crystal & symmetry & system & functional & result \\
\hline
monoclinic Cu3AlRh2O6 & C2/m, #12 & - & PET-OMAD-S (machine-learned potential) & arithmetic mean of the Voigt and Reuss shear moduli 56.22 GPa; Young's modulus (Voigt–Reuss–Hill average) 152.5 GPa; maximum zone-centre phonon frequency ω_max of the modelled cell 694.7 cm-1; excess enthalpy over a mechanical mixture of R-3m CuRhO2 and R-3m CuAlO2 9.390 meV/atom; VRH Poisson's ratio 0.356; longitudinal wave speed c_L in a polycrystal 6.204 km/s \\
hexagonal ordered Si0.5Ge0.5 & P-6m2, #187 & under biaxial strain of +1.2% in the (0001) plane & PBE & strain energy per atom 3.654 meV/atom; mean in-plane stress (negative in compression) 2.160 GPa \\